Calculations on V$_{2}$Mo (#12) with r2SCAN yield a 400–700 nm absorption cross section per volume of a sphere in water in the small-particle limit of 10 μm²/μm³ and a 700–1350 nm absorption cross section per volume of a sphere in water in the small-particle limit of 4.2 μm²/μm³.
Calculations on Rh$_{2}$HfGa (#139) with r2SCAN yield a 400–700 nm absorption cross section per volume of a sphere in water in the small-particle limit of 13 μm²/μm³ and a 700–1350 nm absorption cross section per volume of a sphere in water in the small-particle limit of 3.8 μm²/μm³.
Calculations on Sr$_{2}$Mg$_{5}$Ga$_{3}$ (#115) with r2SCAN yield a 400–700 nm absorption cross section per volume of a sphere in water in the small-particle limit of 14 μm²/μm³ and a 700–1350 nm absorption cross section per volume of a sphere in water in the small-particle limit of 6.2 μm²/μm³.
With r2SCAN+rVV10, we obtain for SrPd$_{2}$Bi$_{2}$ (#12) a 400–700 nm absorption cross section per volume of a sphere in water in the small-particle limit of 22 μm²/μm³ and a 700–1350 nm absorption cross section per volume of a sphere in water in the small-particle limit of 7.0 μm²/μm³.
With r2SCAN, we obtain for MgNiIn (Pnma) a 400–700 nm absorption cross section per volume of a sphere in water in the small-particle limit of 21 μm²/μm³ and a 700–1350 nm absorption cross section per volume of a sphere in water in the small-particle limit of 5.4 μm²/μm³.
Calculations on Y$_{4}$BiTe$_{2}$Se (#10) with r2SCAN+rVV10 yield a 400–700 nm absorption cross section per volume of a sphere in water in the small-particle limit of 17 μm²/μm³ and a 700–1350 nm absorption cross section per volume of a sphere in water in the small-particle limit of 15 μm²/μm³.
With r2SCAN, we obtain for CaPd$_{2}$Pt$_{3}$ (#191) a 400–700 nm absorption cross section per volume of a sphere in water in the small-particle limit of 17 μm²/μm³ and a 700–1350 nm absorption cross section per volume of a sphere in water in the small-particle limit of 3.7 μm²/μm³.
With r2SCAN, we obtain for YFeNi$_{4}$ (#65) a 400–700 nm absorption cross section per volume of a sphere in water in the small-particle limit of 15 μm²/μm³ and a 700–1350 nm absorption cross section per volume of a sphere in water in the small-particle limit of 4.1 μm²/μm³.
With r2SCAN, we obtain for La$_{3}$Au$_{4}$Ga$_{2}$ (#12) a 400–700 nm absorption cross section per volume of a sphere in water in the small-particle limit of 25 μm²/μm³ and a 700–1350 nm absorption cross section per volume of a sphere in water in the small-particle limit of 5.4 μm²/μm³.
Calculations on Y$_{2}$Au$_{4}$GaAl$_{3}$ (#115) with r2SCAN yield a 400–700 nm absorption cross section per volume of a sphere in water in the small-particle limit of 21 μm²/μm³ and a 700–1350 nm absorption cross section per volume of a sphere in water in the small-particle limit of 5.8 μm²/μm³.
Calculations on Ba$_{2}$CaMg$_{3}$Sn$_{4}$ (#115) with r2SCAN yield a 400–700 nm absorption cross section per volume of a sphere in water in the small-particle limit of 14 μm²/μm³ and a 700–1350 nm absorption cross section per volume of a sphere in water in the small-particle limit of 8.2 μm²/μm³.
Calculations on La$_{2}$BiTe (#166) with r2SCAN+rVV10 yield a 400–700 nm absorption cross section per volume of a sphere in water in the small-particle limit of 11 μm²/μm³ and a 700–1350 nm absorption cross section per volume of a sphere in water in the small-particle limit of 13 μm²/μm³.
Calculations on Ba4SbOTe (Cmcm) with r2SCAN+rVV10 yield a 400–700 nm absorption cross section per volume of a sphere in water in the small-particle limit of 9.1 μm²/μm³ and a 700–1350 nm absorption cross section per volume of a sphere in water in the small-particle limit of 9.3 μm²/μm³.
Calculations on Ca$_{3}$AuGe$_{3}$ (#12) with r2SCAN yield a 400–700 nm absorption cross section per volume of a sphere in water in the small-particle limit of 11 μm²/μm³ and a 700–1350 nm absorption cross section per volume of a sphere in water in the small-particle limit of 6.4 μm²/μm³.
Calculations on TiGeSi (#15) with r2SCAN yield a 400–700 nm absorption cross section per volume of a sphere in water in the small-particle limit of 10 μm²/μm³ and a 700–1350 nm absorption cross section per volume of a sphere in water in the small-particle limit of 5.3 μm²/μm³.
Calculations on TaCo$_{2}$Zn (#225) with r2SCAN yield a 400–700 nm absorption cross section per volume of a sphere in water in the small-particle limit of 8.4 μm²/μm³ and a 700–1350 nm absorption cross section per volume of a sphere in water in the small-particle limit of 4.1 μm²/μm³.